Rb3TlCl4 in I4/mmm, -1.5% biaxial strain in the (100) plane by HSE06 => calculated bandgap 4.71 eV
AlCuInLiTe4 in #82 by HSE06 => calculated bandgap 2.15 eV
Cu6MoZn in #123 by LDA => calculated bandgap 0.00 eV
Mg2SSe4TeZn4 in #1 by LDA => calculated bandgap 1.48 eV
C10H10O7 in #2 by HSE06 => calculated bandgap 4.54 eV
CdCN2 in R-3m by HSE06 => calculated bandgap 3.62 eV
KZrS2F in P21/m by HSE06 => calculated bandgap 2.57 eV
AlCrFeW(110) surface in #216, 4.1 Å slab by HSE06 => calculated bandgap 0.00 eV
F6GeHg in #148 by HSE06 => calculated bandgap 4.91 eV
Ba2VO4Cl in Pbcm by r2SCAN => calculated bandgap 4.30 eV
LiLuSTe(11-20) surface in #156, 8.2 Å slab by HSE06 => calculated bandgap 3.13 eV
MnFePo2 in Pccm by HSE06 => calculated bandgap 1.26 eV